CuGe2P3 (Cc)
functional: r²SCAN
volume: 19.1 Å3/atom

ScHf6Pt7Ge7 (R3)
functional: r²SCAN
G: 56 GPa
Young's modulus: 151 GPa

Mg2Rh3Zr (P-3m1, no. 164)
functional: r²SCAN
intraband plasma frequency: 4.53 eV
√⟨v_F²⟩: 6.81 ×10⁵ m/s
product of electrical resistivity ρ and carrier mean free path λ: 17.2 ×10⁻¹⁶ Ω m²
ωp,min: 4.26 eV
ωp,max: 4.66 eV
ρ0λ along the best axis: 16.4 ×10⁻¹⁶ Ω m²

NiPSe3 (nickel phosphorus triselenide) (C2/m, no. 12)
functional: r2SCAN+rVV10
ΔE_hull: 0.0 meV/atom
energy of cohesion: 3.59 eV per atom
mass density: 5.05 g/cm^3